Formula & Symmetry & Case & Method & Result \\
\hline
AsCdPSn & I2₁2₁2₁, no. 24 & As_{P} defect, in the growth that favours it most & r2SCAN+rVV10 with HSE06 band edges & ΔE_f(q = 0) with the Fermi energy at the VBM -0.02 eV \\
LiNOZr & Cmcm, no. 63 & - & r2SCAN+rVV10 & mean atomic volume 11 Å³/atom \\